{"compound": "Cd4Hg6Se4TeS5", "space_group": "No. 6", "method": "PET-OMat-S (machine-learned potential)", "Voigt–Reuss–Hill shear modulus [GPa]": 14.91, "VRH-averaged elastic modulus E [GPa]": 40.16, "highest Γ-point phonon frequency of the simulation cell [cm^-1]": 255.2, "alloy formation enthalpy from the R3m parent compounds Cd2Hg3Se2Te3 and Cd2Hg3Se2S3 [meV/atom]": 17.12, "Poisson's ratio νH in the Hill approximation": 0.347, "polycrystalline longitudinal elastic wave velocity vl [km s⁻¹]": 3.144}